Simulation summary

[r²SCAN] YRh8P2 (C2/m): elastic stiffness constant C46 = -21.0 GPa
[r²SCAN] Sc3RuPd2Ge3 (Amm2): elastic stiffness constant C11 = 187 GPa, elastic stiffness constant C12 = 114 GPa, elastic stiffness constant C13 = 105 GPa, elastic stiffness constant C22 = 211 GPa, elastic stiffness constant C23 = 95.1 GPa, elastic stiffness constant C33 = 237 GPa
[r²SCAN+U] monoclinic KVP2O7 (P21/c, monoclinic): elastic stiffness constant C44 = 27.8 GPa, elastic stiffness constant C55 = 33.4 GPa, elastic stiffness constant C66 = 68.7 GPa, elastic stiffness constant C15 = 1.3 GPa, elastic stiffness constant C25 = 6.5 GPa, elastic stiffness constant C35 = -6.0 GPa
[r²SCAN+U+rVV10] monoclinic TiCl3 (C2/c, monoclinic): elastic stiffness constant C11 = 51.0 GPa, elastic stiffness constant C12 = 16.7 GPa, elastic stiffness constant C13 = 4.4 GPa, elastic stiffness constant C22 = 46.5 GPa, elastic stiffness constant C23 = 5.9 GPa, elastic stiffness constant C33 = 25.6 GPa
[r²SCAN] monoclinic ordered ZnGeAs1.5P0.5 (C2, monoclinic): elastic stiffness constant C11 = 134 GPa, elastic stiffness constant C12 = 51.7 GPa, elastic stiffness constant C13 = 34.0 GPa, elastic stiffness constant C22 = 117 GPa, elastic stiffness constant C23 = 51.6 GPa, elastic stiffness constant C33 = 134 GPa
[r²SCAN] tetragonal Ca3Ni4Si4N3 (I4/mmm, tetragonal): elastic stiffness constant C11 = 165 GPa, elastic stiffness constant C12 = 107 GPa, elastic stiffness constant C13 = 96.2 GPa, elastic stiffness constant C33 = 289 GPa, elastic stiffness constant C44 = 69.9 GPa, elastic stiffness constant C66 = 83.2 GPa
[r²SCAN] Zr8O2N3 (C2/m): elastic stiffness constant C11 = 320 GPa, elastic stiffness constant C12 = 102 GPa, elastic stiffness constant C13 = 129 GPa, elastic stiffness constant C22 = 336 GPa, elastic stiffness constant C23 = 121 GPa, elastic stiffness constant C33 = 321 GPa
[r²SCAN] monoclinic Rh2O2F3 (C2/c, monoclinic): elastic stiffness constant C46 = -18.3 GPa
[r²SCAN] monoclinic SrZr2F10 (C2/c, monoclinic): elastic stiffness constant C46 = -5.1 GPa
[r²SCAN+rVV10] monoclinic BaTa2S6 (C2/m, monoclinic): elastic stiffness constant C11 = 61.9 GPa, elastic stiffness constant C12 = 34.8 GPa, elastic stiffness constant C13 = 28.1 GPa, elastic stiffness constant C22 = 104 GPa, elastic stiffness constant C23 = 25.1 GPa, elastic stiffness constant C33 = 72.3 GPa
[r²SCAN] tetragonal Mg3Au5 (P4/mmm, tetragonal): elastic stiffness constant C11 = 107 GPa, elastic stiffness constant C12 = 98.1 GPa, elastic stiffness constant C13 = 95.8 GPa, elastic stiffness constant C33 = 161 GPa, elastic stiffness constant C44 = 49.5 GPa, elastic stiffness constant C66 = 58.7 GPa
[r²SCAN] hexagonal Sc3CuAu2In3 (P-62m, hexagonal): elastic stiffness constant C11 = 185 GPa, elastic stiffness constant C12 = 64.8 GPa, elastic stiffness constant C13 = 75.2 GPa, elastic stiffness constant C33 = 129 GPa, elastic stiffness constant C44 = 72.5 GPa
[r²SCAN+U] triclinic Fe15O16 (P1, triclinic): elastic stiffness constant C24 = -4.5 GPa, elastic stiffness constant C25 = 4.2 GPa, elastic stiffness constant C26 = -7.4 GPa, elastic stiffness constant C34 = -6.7 GPa, elastic stiffness constant C35 = -3.7 GPa, elastic stiffness constant C36 = 4.6 GPa
[r²SCAN] Sr8AgZn2 (C2/m): elastic stiffness constant C44 = 12.0 GPa, elastic stiffness constant C55 = 6.7 GPa, elastic stiffness constant C66 = 13.1 GPa, elastic stiffness constant C15 = -2.4 GPa, elastic stiffness constant C25 = -0.3 GPa, elastic stiffness constant C35 = -0.9 GPa
[r²SCAN] monoclinic Sr4Cu2Al3 (C2/m, monoclinic): elastic stiffness constant C44 = 13.3 GPa, elastic stiffness constant C55 = 21.7 GPa, elastic stiffness constant C66 = 22.9 GPa, elastic stiffness constant C15 = -4.2 GPa, elastic stiffness constant C25 = -4.8 GPa, elastic stiffness constant C35 = 8.5 GPa
[r²SCAN] anyuiite (AuPb2): elastic stiffness constant C11 = 75.1 GPa, elastic stiffness constant C12 = 54.8 GPa, elastic stiffness constant C13 = 56.2 GPa, elastic stiffness constant C33 = 86.0 GPa, elastic stiffness constant C44 = 12.0 GPa, elastic stiffness constant C66 = 11.3 GPa